Calculated properties

According to r2SCAN+SOC, valence-band holes in Cu2InAlSeS3 (P1, triclinic) (remark: The undoped crystal's own electrons and holes change the coefficient by 10 μV/K or more up to 10¹⁸ per cm³ at 900 K, and the second set's often at heavier doping and lower temperature too. Those values hang on the gap, and on giving electrons and holes the same relaxation time. r2SCAN usually makes a gap too narrow. HSE06 gives these bands a gap of 1.87 eV) has a Seebeck coefficient at 600 K (doping 1e+18 per cm³) of 718 μV/K, a Seebeck coefficient at 600 K (doping 1e+19 per cm³) of 521 μV/K, a Seebeck coefficient at 600 K (doping 1e+20 per cm³) of 328 μV/K and a Seebeck coefficient at 600 K (doping 1e+21 per cm³) of 164 μV/K.
According to DFT-PBEsol, Ni3In2Sn (R32, rhombohedral) has a volume of 16.9 Å³ per atom.
At the r2SCAN+SOC level, YScMgCo (P4mm, tetragonal) shows an orbital moments (spins along c, Sc) of -0.004 μB, an orbital moments (spins along c, Co) of 0.049 μB, an orbital moments (spins along a, Sc) of -0.003 μB and an orbital moments (spins along a, Co) of 0.052 μB.
At the DFT (r2SCAN) level, Bi3RhO7 (C222_1, orthorhombic) shows a magnetic moment of 0.00 μB per atom.
At the hybrid DFT (HSE06) level, RbKZrCl6 (I-4, tetragonal) (remark: doubtful) shows an electron effective mass of 2.52 electron masses.
At the r2SCAN+rVV10 level, the Sb (01-12)–monolayer h-BN interface shows a unrelaxed work of separation of 0.283 J/m², a spacing of 3.644 Å, a work function of the contact of 4.276 eV and a change of vacuum level on adding the sheet of -0.272 eV.
According to r2SCAN shifted to the HSE06 gap, FrKHfO3 (Cmcm) has an onset of direct absorption at 1 per μm of 5.43 eV, a calculated onset above band gap of 0.75 eV, an onset of direct absorption at 10 per μm of 6.52 eV, a direct absorption at 589 nm of 0.00 per μm and an efficiency of an ideal solar cell 0.5 μm thick by direct absorption of 0.0 %.
At the r2SCAN+rVV10 level, Hg3Te2Br2 (I213) shows a shear modulus of 6.0 GPa, a Young's modulus of 16.5 GPa, a Poisson ratio of 0.38, a density of 7.70 g/cm³, a hydrostatic bulk modulus of 22.6 GPa and a universal anisotropy index of 2.2. Measurements on it find a density of 7.59 g/cm³ (cubic, calculated from X-ray cell).